Calculated properties

When Cu2CrGaO4 in C2/m is calculated with PBEsol, the conventional cell volume (16 atoms) is 171.6 Å³.
We ran GFN1-xTB (tight binding) on WS2 in P-3m1 and found that its cell volume is 48.70 Å³, its number of atoms in the cell is 3 and its volume per atom is 16.23 Å³.